Calculated properties

Compound & Space group & System & Method & Median free path ℓ of the phonons that carry heat [nm] & Median group velocity of heat-carrying phonons [km/s] & Median phonon lifetime (heat-carrying modes) [ps] \\
\hline
MoCl3 & P-31c & at 300 K & r2SCAN+U+rVV10 & 22 & 1.9 & 9.3 \\
tetragonal NaI$_{3}$O$_{8}$ & P$\bar{4}$, tetragonal & 300 K & DFT-r2SCAN & 7.7 & 1.4 & 5.5 \\
tetragonal In$_{2}$GeSe & I$\bar{4}$2d, tetragonal & 600 K & r2SCAN+rVV10 & 50 & 2.0 & 28 \\
vaterite-type GdBO$_{3}$ & C2/c, monoclinic & 600 K & DFT-r2SCAN & 41 & 3.5 & 9.7 \\